Calculated properties

SrCd$_{2}$Ga$_{2}$ in I4/mmm | DFT-r2SCAN | volume of the unit cell 234.0 Å³ | number of formula units Z 2 | volume per atom 23.40 Å³
HgAlPSe in R3m | DFT-r2SCAN | conventional cell volume (hexagonal axes) 289.4 Å³ | number of formula units Z 3
Sr$_{2}$TiPbO$_{6}$ in I4/m | SevenNet-l3i5 (machine-learned potential) | unit cell volume 274.3 Å³ | number of atoms in the cell 20
YTiN$_{2}$ in P4/mmm | DFT-PBE | unit cell volume (4 atoms) 48.82 Å³
Tl2CaF4 in I4/mmm | DFT-HSE06 | conventional cell volume 279.5 Å³ | number of formula units Z 2
HfIn2 in Cmmm | DFT-PBEsol | volume of the conventional unit cell (Z = 4) 255.0 Å³ | volume per atom 21.25 Å³
CsKGe$_{2}$F$_{6}$ in Pm | DFT-HSE06 | unit cell volume 219.3 Å³ | number of formula units Z 1
Mg$_{15}$HgGa$_{8}$P$_{8}$N$_{32}$ in P1 | r2SCANh | cell volume (64 atoms) 704.6 Å³ | volume per atom 11.01 Å³
alpha-sodium metaaluminate | LAK | volume of the unit cell (hexagonal axes, 12 atoms) 112.8 Å³
Fe$_{9}$O$_{10}$ in P$\bar{1}$ | r2SCAN+U | cell volume 198.4 Å³ | number of formula units Z 1
SrNi2As2 in I4/mmm | DFT-r2SCAN | unit-cell volume (10 atoms) 182.6 Å³
KRhF6 in R-3 | PET-OMat-S (machine-learned potential) | volume of the unit cell (hexagonal axes) 381.0 Å³ | number of formula units Z 3
Zr3PtNi2Zn3 in P-62m | r2SCAN+rVV10 | conventional cell volume 143.5 Å³ | number of atoms in the cell 9
Li3Fe3CrO8 in C2/m | r2SCAN+U | cell volume V 289.5 Å³ | number of atoms in the cell 30
Rb$_{2}$PbZnF$_{6}$ in Fm$\bar{3}$m | PET-MAD-S 1.6+D3(BJ) (machine-learned potential) | cell volume V 687.3 Å³ | number of formula units Z 4
LaAu4Ge2 in Cmmm | DFT-r2SCAN | cell volume (Z = 2) 281.1 Å³ | volume per atom 20.08 Å³
zinc orthogermanate in I$\bar{4}$2d | rigid-ion Morse (force field) | conventional cell volume (Z = 4) 337.2 Å³
WRuIr$_{2}$ in Cmcm | DFT-HSE06 | unit cell volume 225.1 Å³ | number of atoms in the cell 16 | volume per atom 14.07 Å³
Ba$_{2}$CdF$_{6}$ in Immm | DFT-PBEsol | volume of the unit cell (Z = 2) 306.5 Å³
FeNiB$_{2}$ in Pmc2$_{1}$ | DFT-PBE | conventional cell volume (8 atoms) 63.20 Å³
zinc-blende mercuric selenide in F$\bar{4}$3m | BEEF-vdW | unit cell volume (Z = 4) 255.5 Å³
barium silver gold fluoride (BaAgAuF6) in C2, #5 | r2SCAN+D3(BJ) | volume of the conventional unit cell 305.4 Å³ | number of atoms in the cell 18
NaBaAs in P6$_{3}$/mmc | DFT-r2SCAN | conventional cell volume (Z = 2) 186.2 Å³ | volume per atom 31.03 Å³
Mg$_{2}$CdHgTe$_{4}$ in Pm | DFT-PBEsol | unit cell volume 267.5 Å³ | number of formula units Z 1